Computed values

Formula & Symmetry & System & Functional & Remark & Result \\
\hline
beta-Ga$_{2}$O$_{3}$ & - & beryllium-sulfur pair (Be$_{Ga}$–S$_{O}$) & r2SCAN meta-GGA & S_O(+4) may not be converged; the host may rearrange around S_O(+4) & binding energy (positive if they attract) (Be_Ga(-1) + S_O(+4) → Be_Ga–S_O(+3)) 2.65 eV \\
α-quartz SiO$_{2}$ & - & hafnium-phosphorus pair (Hf$_{Si}$–P$_{Si}$) & HSE06 hybrid DFT & - & binding energy (positive if they attract) (Hf_Si(0) + P_Si(+1) → Hf_Si–P_Si(+1)) 0.36 eV \\
zinc-blende SiGe & - & carbon-antimony pair (C$_{Si}$–Sb$_{Si}$), ordered arrangement of the alloy atoms & HSE06 hybrid DFT & C_Si–Sb_Si(+1) can rearrange into a lower defect; C_Si(0) can rearrange into a lower defect & binding energy (positive if they attract) (Fermi level at the valence band's top) 0.08 eV; binding energy (positive if they attract) (Fermi level at mid-gap) 0.08 eV; binding energy (positive if they attract) (Fermi level at the conduction band's bottom) 0.08 eV; binding energy (positive if they attract) (between neutral defects) 0.08 eV \\
HfZrO$_{4}$ & Pc & fluorine-magnesium pair (F$_{O}$–Mg$_{Hf}$), ordered arrangement of the alloy atoms & HSE06 hybrid DFT & the host may rearrange around Mg_Hf(0) & binding energy (positive if they attract) (between neutral defects) 4.82 eV \\
monoclinic HfO$_{2}$ & P2$_{1}$/c & barium-magnesium pair (Ba$_{Hf}$–Mg$_{Hf}$) & r2SCAN meta-GGA & the host may rearrange around Ba_Hf–Mg_Hf(0); the host may rearrange around Ba_Hf(0) & binding energy (positive if they attract) (Ba_Hf(0) + Mg_Hf(0) → Ba_Hf–Mg_Hf(0)) 1.76 eV \\
c-BN & - & beryllium-vacancy pair (Be$_{B}$–V$_{B}$) & HSE06 hybrid DFT & Be_B–v_B(-4) may not be converged; Be_B–v_B can rearrange into a lower defect; v_B(-3) may not be converged & binding energy (positive if they attract) (Fermi level at the conduction band's bottom) -2.32 eV \\
baddeleyite (ZrO$_{2}$) & - & lanthanum-lanthanum pair (La$_{Zr}$–La$_{Zr}$) & PBE0 & the host may rearrange around La_Zr–La_Zr(+2); the host may rearrange around La_Zr(+1) & binding energy (positive if they attract) (La_Zr(+1) + La_Zr(+1) → La_Zr–La_Zr(+2)) 0.74 eV \\
2H-WS$_{2}$ & - & carbon-carbon pair (C$_{S}$–C$_{S}$) & r2SCAN meta-GGA & - & binding energy (positive if they attract) (C_S(0) + C_S(0) → C_S–C_S(0)) 0.64 eV; binding energy (positive if they attract) (C_S(-1) + C_S(0) → C_S–C_S(-1)) 0.73 eV; binding energy (positive if they attract) (C_S(-1) + C_S(-1) → C_S–C_S(-2)) 0.34 eV \\
4H-SiC & - & fluorine-vacancy pair (F$_{C}$–V$_{C}$) & r2SCAN meta-GGA & - & binding energy (positive if they attract) (F_C(+1) + v_C(+2) → F_C–v_C(+3)) 0.38 eV; binding energy (positive if they attract) (F_C(+1) + v_C(+1) → F_C–v_C(+2)) 1.06 eV; binding energy (positive if they attract) (F_C(+1) + v_C(0) → F_C–v_C(+1)) 1.61 eV; binding energy (positive if they attract) (F_C(+1) + v_C(-1) → F_C–v_C(0)) 2.21 eV; binding energy (positive if they attract) (F_C(+1) + v_C(-2) → F_C–v_C(-1)) 2.73 eV \\
β-Si$_{3}$N$_{4}$ & P6$_{3}$/m & aluminum-aluminum pair (Al$_{Si}$–Al$_{Si}$) & HSE06 hybrid DFT & - & binding energy (positive if they attract) (Fermi level at the valence band's top) 0.20 eV; binding energy (positive if they attract) (Fermi level at mid-gap) -0.74 eV; binding energy (positive if they attract) (Fermi level at the conduction band's bottom) -0.74 eV; binding energy (positive if they attract) (between neutral defects) 0.20 eV \\
alpha-Al$_{2}$O$_{3}$ & - & carbon-hafnium pair (C$_{Al}$–Hf$_{Al}$) & HSE06 hybrid DFT & C_Al–Hf_Al(0) has rearranged away from the named sites & binding energy (positive if they attract) (between neutral defects) 3.73 eV \\
InGaZnO$_{4}$ & P2/m & hafnium-vacancy pair (Hf$_{In}$–V$_{Ga}$), ordered arrangement of the alloy atoms & r2SCAN meta-GGA & Hf_In–v_Ga can rearrange into a lower defect; v_Ga(-2) can rearrange into a lower defect; v_Ga can rearrange into a lower defect & binding energy (positive if they attract) (Hf_In(+1) + v_Ga(-2) → Hf_In–v_Ga(-1)) 0.83 eV \\
wurtzite AlN & - & carbon-zinc pair (C$_{N}$–Zn$_{Al}$) & r2SCAN meta-GGA & C_N–Zn_Al(+3) has rearranged away from the named sites & binding energy (positive if they attract) (C_N(+3) + Zn_Al(0) → C_N–Zn_Al(+3)) 3.18 eV \\